First-principles data

| Crystal | Symmetry | Theory | Remark | Result |
|---|---|---|---|---|
| VTiW2O8 | Cmm2 | PET-OMAD-S (machine-learned potential) | - | cell volume (24 atoms) 252.7 Å³; volume per atom 10.53 Å³ |
| CdRh2Pt | Cmmm | r²SCAN+SOC | - | cell volume 122.0 Å³; number of formula units Z 2 |
| Al4Ni16NbTa3 | P-43m | HSE06 | - | cell volume 290.5 Å³; number of formula units Z 1; volume per atom 12.10 Å³ |
| rock-salt ZnO | - | CHGNet 0.3.0 (machine-learned potential) | - | cell volume (Z = 4) 81.23 Å³; volume per atom 10.15 Å³ |
| Y4SiSe3 | I4/mmm | r2SCAN | - | cell volume (Z = 2) 388.5 Å³; volume per atom 24.28 Å³ |
| Ni5Mn | Cmmm | HISS | doubtful | cell volume 151.0 Å³; number of atoms in the cell 12; volume per atom 12.58 Å³ |
| Lu6TeO12 | R-3 | HSEsol | - | cell volume (hexagonal axes, 57 atoms) 717.5 Å³ |
| Re3Ir | Pm-3m | SOGGA | - | cell volume 57.08 Å³; number of formula units Z 1 |